Calculated properties

formula; space group; theory; remark; result
Ta2WOs; Fm-3m; LDA; -; "unit cell volume 252.3 Å³; number of formula units Z 4; volume per atom 15.77 Å³"
SnGe; P63/mmc; revTPSS; doubtful: it relaxed to a cell whose proportions differ from the given one's by over 8%; unit cell volume (4 atoms) 93.35 Å³
orthorhombic Ag2TeS; Cmc2_1, orthorhombic; r2SCAN+rVV10; -; "unit cell volume 388.0 Å³; number of formula units Z 4; volume per atom 24.25 Å³"
monoclinic Rb2PdAsP; P2_1/m, monoclinic; MACE-MPA-0 (machine-learned potential); -; unit cell volume (Z = 2) 308.4 Å³
orthorhombic MgTi2O2(PO4)2; Fdd2, orthorhombic; r²SCAN; -; "unit cell volume 1417 Å³; number of formula units Z 8"
Mg2CaHgTe4; R3m; SevenNet-l3i5 (machine-learned potential); -; "unit cell volume (hexagonal axes, 24 atoms) 700.1 Å³; volume per atom 29.17 Å³"
monoclinic Ca4LaO(BO3)3; Cm, monoclinic; revPBE+D3; -; unit cell volume (Z = 2) 466.6 Å³
C14H22CuN4; P-1; HSE06+D3(BJ); doubtful: the cell isn't fully relaxed; "unit cell volume 681.5 Å³; number of atoms in the cell 82"